Rh3Si2Y (Imma, No. 74), (110) facet, terminated by Si over Rh and, on the other side, terminated by Rh over Y
functional: DFT-r2SCAN
average surface formation energy: 2.19 J/m²
isotropic part of the mean tensile surface stress: 1.3 N/m

As3La4 (I-43d, No. 220), (211) facet, terminated by La over La and As and, on the other side, terminated by La over As
functional: r2SCAN+rVV10
average surface formation energy: 1.09 J/m²
isotropic part of the mean tensile surface stress: 0.7 N/m

OZr6 (P-31m, No. 162), (0001) facet, terminated by O over 3 Zr and, on the other side, terminated by 3 Zr over 3 Zr
functional: DFT-r2SCAN
average surface formation energy: 1.67 J/m²
isotropic part of the mean tensile surface stress: 0.9 N/m

Hf3TiSb2 (Immm), (101) surface, ending in Hf over Ti and, on the other side, ending in Sb over Hf
functional: DFT-r2SCAN
average surface formation energy: 1.67 J/m²
isotropic part of the mean tensile surface stress: 1.4 N/m

PdH (palladium hydride) (Fm-3m, No. 225), (331) facet, terminated by H over Pd and, on the other side, terminated by Pd over H
functional: DFT-r2SCAN
average surface formation energy: 0.90 J/m²
isotropic part of the mean tensile surface stress: 1.0 N/m

Ag3BiCa4 (R-3m, No. 166), (10-11) facet, terminated by Ca over Ag and, on the other side, terminated by Ag over Ca
functional: DFT-r2SCAN
average surface formation energy: 0.77 J/m²
isotropic part of the mean tensile surface stress: 0.5 N/m

NiS8Ti4 (C2/m, No. 12), (001) facet, terminated by 2 S over NiTi2 and, on the other side, terminated by 2 S over 2 Ti
functional: DFT-r2SCAN
average surface formation energy: 0.60 J/m²
isotropic part of the mean tensile surface stress: 0.8 N/m

NiTi2 (Fd-3m, No. 227), (111) facet, terminated by 3 Ni over 3 Ti and, on the other side, terminated by 3 Ti over Ti
functional: DFT-r2SCAN
average surface formation energy: 2.25 J/m²
isotropic part of the mean tensile surface stress: 1.2 N/m

CuErGe (P63mc, No. 186), (0001) facet, terminated by Cu over Ge and, on the other side, terminated by Er over Ge
functional: DFT-r2SCAN
average surface formation energy: 1.72 J/m²
isotropic part of the mean tensile surface stress: 1.3 N/m

Ni3O8 (R-3, No. 148), (11-20) facet, terminated by NiO2 (out of Ni2O2) over O and, on the other side, terminated by O over Ni (out of Ni2O2) and O
functional: DFT-r2SCAN
average surface formation energy: 1.24 J/m²
isotropic part of the mean tensile surface stress: 0.8 N/m

Co3Ga4 (R-3m, No. 166), (01-12) facet, terminated by Co over 2 Ga and, on the other side, terminated by 2 Ga over 2 Co
functional: DFT-r2SCAN
average surface formation energy: 1.61 J/m²
isotropic part of the mean tensile surface stress: 1.4 N/m

Co2VSi (Fm-3m), (111) surface, ending in V over Co and, on the other side, ending in Co over Si
functional: DFT-r2SCAN
average surface formation energy: 2.65 J/m²
isotropic part of the mean tensile surface stress: 2.6 N/m

Mg23Th6 (Fm-3m, No. 225), (110) facet, terminated by 2 Th over Th2Mg11 and, on the other side, terminated by 2 Mg over 2 Mg
functional: DFT-r2SCAN
average surface formation energy: 0.98 J/m²
isotropic part of the mean tensile surface stress: 0.3 N/m

AsGe2Hg2P3 (C2, No. 5), (20-1) facet, terminated by half a plane of P over Hg
functional: DFT-r2SCAN
average surface formation energy: 0.64 J/m²
isotropic part of the mean tensile surface stress: 1.5 N/m

BaMnSb2 (I4/mmm, No. 139), (105) facet, terminated by Sb over Mn and, on the other side, terminated by Mn over BaSb
functional: r2SCAN+rVV10
average surface formation energy: 0.66 J/m²
isotropic part of the mean tensile surface stress: 0.4 N/m

AuCu4Er (F-43m, No. 216), (100) facet, terminated by Er over 2 Cu and, on the other side, terminated by 2 Cu over Au
functional: DFT-r2SCAN
average surface formation energy: 1.68 J/m²
isotropic part of the mean tensile surface stress: 1.6 N/m

Te6Zr5 (P-3m1, No. 164), (0001) facet, terminated by 3 Te over 3 Te and 7 Zr and, on the other side, terminated by 3 Te over 7 Zr, 3 Te, 3 Te, 3 Te and Zr
functional: r2SCAN+rVV10
average surface formation energy: 0.98 J/m²
isotropic part of the mean tensile surface stress: 0.2 N/m

Mn3NPd antiperovskite, (110) facet, terminated by MnPdN over 2 Mn and, on the other side, terminated by 2 Mn over MnPdN
functional: DFT-r2SCAN
average surface formation energy: 1.71 J/m²
isotropic part of the mean tensile surface stress: 1.3 N/m

Y4RhZn2Al (R-3m), (10-11) surface, ending in Y over Zn, Y and Rh and, on the other side, ending in Al over Y
functional: DFT-r2SCAN
average surface formation energy: 1.34 J/m²
isotropic part of the mean tensile surface stress: 0.9 N/m

CoPd3Cu2 (P4/mmm), (001) surface, ending in Pd over Cu, Pd and Co and, on the other side, ending in Cu over Pd and Co
functional: DFT-r2SCAN
average surface formation energy: 1.83 J/m²
isotropic part of the mean tensile surface stress: 0.8 N/m

Tb3MnB7 (Cmcm), (010) surface, ending in 2 B over Tb and, on the other side, ending in 2 B over 2 Tb
functional: DFT-r2SCAN
average surface formation energy: 1.83 J/m²
isotropic part of the mean tensile surface stress: 3.5 N/m

Au3La4Ru (Pm, No. 6), (010) facet, terminated by La2Au2 over La2RuAu and, on the other side, terminated by La2RuAu over La2Au2
functional: DFT-r2SCAN
average surface formation energy: 0.91 J/m²
isotropic part of the mean tensile surface stress: 0.8 N/m

AlGePr (I41md, No. 109), (001) facet, terminated by Al over Pr and, on the other side, terminated by Ge over Pr
functional: DFT-r2SCAN
average surface formation energy: 1.40 J/m²
isotropic part of the mean tensile surface stress: 2.1 N/m

BFeNb (P-62m, No. 189), (10-10) facet, terminated by B over Nb and, on the other side, terminated by Fe over BFeNb
functional: DFT-r2SCAN
average surface formation energy: 3.38 J/m²
isotropic part of the mean tensile surface stress: 2.3 N/m

CaCuO4Rh (Imma, No. 74), (110) facet, terminated by Ca over 2 O and, on the other side, terminated by 2 O over CuRh
functional: DFT-r2SCAN
average surface formation energy: 1.21 J/m²
isotropic part of the mean tensile surface stress: 0.4 N/m

B6Hf5 (Cmmm, No. 65), (010) facet, terminated by Hf over B and B
functional: DFT-r2SCAN
average surface formation energy: 1.98 J/m²
isotropic part of the mean tensile surface stress: 4.7 N/m

orthorhombic calcium zirconate, (010) facet, terminated by CaO over O and, on the other side, terminated by O over Zr
functional: DFT-r2SCAN
average surface formation energy: 1.30 J/m²
energy of occupied surface states above the valence band maximum: 0.66 eV
depth of empty surface states below the conduction band minimum: 0.32 eV
isotropic part of the mean tensile surface stress: 0.3 N/m

vanadium aluminum carbide MAX phase, (10-11) facet, terminated by C over Al and, on the other side, terminated by Al over V
functional: DFT-r2SCAN
average surface formation energy: 2.74 J/m²
isotropic part of the mean tensile surface stress: 1.3 N/m

NiGaGe (F-43m), (100) surface, ending in Ni over GaGe and, on the other side, ending in GaGe over Ni
functional: DFT-r2SCAN
average surface formation energy: 1.57 J/m²
isotropic part of the mean tensile surface stress: 0.3 N/m

OOsPPr (P4/nmm, No. 129), (001) facet, terminated by P over 2 Os and, on the other side, terminated by Pr over 2 O
functional: DFT-r2SCAN
average surface formation energy: 1.33 J/m²
isotropic part of the mean tensile surface stress: -0.7 N/m

LuCu2O4 (I41/a), (211) surface, ending in O over LuO2 and, on the other side, ending in Cu over O
functional: DFT-r2SCAN
average surface formation energy: 1.39 J/m²
isotropic part of the mean tensile surface stress: 2.6 N/m

P2Se6Si (R3, No. 146), (0001) facet, terminated by 3 Se over P
functional: r2SCAN+rVV10
average surface formation energy: 0.15 J/m²
cleavage energy per unit area: 18.3 meV/Å^2
isotropic part of the mean tensile surface stress: -0.1 N/m